Calculated properties

Li2La2Ge3 (Cmcm) by r²SCAN -> elastic tensor component C44 35.7 GPa, elastic tensor component C55 61.9 GPa, elastic tensor component C66 49.9 GPa
Y4AgZn3 (R-3m) by r²SCAN -> elastic tensor component C11 119 GPa, elastic tensor component C12 43.8 GPa, elastic tensor component C13 38.0 GPa, elastic tensor component C33 126 GPa, elastic tensor component C44 30.1 GPa, elastic tensor component C14 -9.5 GPa
LaPtGe2 (Cmcm) by r²SCAN -> elastic tensor component C44 54.3 GPa, elastic tensor component C55 42.3 GPa, elastic tensor component C66 53.5 GPa
CaAl2Se4 (I422) by r2SCAN+rVV10 -> elastic tensor component C11 50.3 GPa, elastic tensor component C12 33.7 GPa, elastic tensor component C13 20.6 GPa, elastic tensor component C33 124 GPa, elastic tensor component C44 26.7 GPa, elastic tensor component C66 23.1 GPa